Compound  Space group  Method  N(E_F) [per eV per atom]
monoclinic Rb2TlSb2  C2/m  r2SCAN+rVV10  0.46
orthorhombic BaIr2Ga2  Fddd  r2SCAN  0.052
tetragonal TaNb2VN  P4/mmm  r2SCAN  0.41
Ti8FeZn3  P4/mmm  r2SCAN  0.75